Calculated properties

BaLaCrO4 (Cmc21), double counting: following, kelvin: 600 | PBEsol+DMFT at 600 K, paramagnetic | theoretical energy gap of the paramagnetic state from dynamical mean-field theory: 2.3 eV | maximum single-axis long-lived local moment of the paramagnetic phase from DMFT: 2.9 Bohr magnetons | maximum root-mean-square z component of the instantaneous local moment in DMFT: 3.03 Bohr magnetons
CsCoBr$_{3}$ (P6$_{3}$/mmc), double counting: following, kelvin: 600 | PBEsol+DMFT at 600 K, paramagnetic | theoretical energy gap of the paramagnetic state from dynamical mean-field theory: 3.4 eV | maximum single-axis long-lived local moment of the paramagnetic phase from DMFT: 2.9 Bohr magnetons | maximum root-mean-square z component of the instantaneous local moment in DMFT: 2.91 Bohr magnetons